DFT results

- ZnCd2I6 (space group Cm, no. 8): DFT (r2SCAN) total spin moment 0.00 μB/formula unit
- Co2EuP2 (space group I4/mmm, no. 139): DFT (r2SCAN) (remark: doubtful: it relaxed to a cell whose proportions differ from the given one's by over 8%) total spin moment 8.21 μB/formula unit
- VCuO3 (space group C2/m, no. 12): r²SCAN+U total spin moment 0.00 μB/formula unit
- Fe4CoGa4 (space group I4/mmm): DFT (r2SCAN) total spin moment 11.51 μB/formula unit
- AlCoY2 (space group P4/mmm, no. 123): PBEsol+SOC (remark: other calculations of this phase find no net moment) total spin moment 0.65 μB/formula unit
- BeSrSi (space group P63/mmc, no. 194): DFT-PBE total spin moment 0.00 μB/formula unit
- CsRb3Cr2F12 (space group P-4m2): PBE+U (remark: another spin order may be lower) total spin moment 4.00 μB/formula unit
- Hf2CSe MAX phase: DFT (r2SCAN) total spin moment 0.00 μB/formula unit
- ZnKP (space group P63/mmc, no. 194): DFT-PBE total spin moment 0.00 μB/formula unit
- Fe2Pd7 (space group Fmmm): DFT (r2SCAN) total spin moment 9.11 μB/formula unit
- pyrolusite (MnO2): PW91 (remark: not the ground state) total spin moment 2.98 μB/formula unit
- H-LaBO3: DFT (r2SCAN) total spin moment 0.00 μB/formula unit